First-principles data

A15 Nb$_3$Ir / DFT (PBEsol) / lowest zone-center optical phonon frequency (negative if imaginary) 108.3 cm^-1 / mean coefficient of linear thermal expansion at room temperature 5.473 ×10⁻⁶ K⁻¹ / Grüneisen γ(300 K) 1.651 / isobaric heat capacity at room temperature 97.04 J/(mol K) / S at 298.15 K 132.84 J/(mol K)
Sr$_2$NI (R-3m, No. 166) / DFT (PBEsol) / lowest zone-center optical phonon frequency (negative if imaginary) 66.10 cm^-1 / mean coefficient of linear thermal expansion at room temperature 16.91 ×10⁻⁶ K⁻¹ / linear thermal expansivity normal to the c-axis at room temperature 16.98 ×10⁻⁶ K⁻¹ / CTE ∥ c at room temperature 16.77 ×10⁻⁶ K⁻¹ / Grüneisen γ(300 K) 1.585 / isobaric heat capacity at room temperature 96.28 J/(mol K)
L12 Pd$_3$Pb / DFT-LDA / lowest zone-center optical phonon frequency (negative if imaginary) 97.62 cm^-1 / mean coefficient of linear thermal expansion at room temperature 12.03 ×10⁻⁶ K⁻¹ / Grüneisen γ(300 K) 2.546 / isobaric heat capacity at room temperature 99.96 J/(mol K) / S at 298.15 K 160.96 J/(mol K)
Hf$_2$CN (P4/mmm, No. 123) / DFT (PBEsol) / lowest zone-center optical phonon frequency (negative if imaginary) 157.8 cm^-1 / mean coefficient of linear thermal expansion at room temperature 5.671 ×10⁻⁶ K⁻¹ / linear thermal expansivity normal to the c-axis at room temperature 5.681 ×10⁻⁶ K⁻¹ / CTE ∥ c at room temperature 5.651 ×10⁻⁶ K⁻¹ / Grüneisen γ(300 K) 1.721 / isobaric heat capacity at room temperature 77.72 J/(mol K)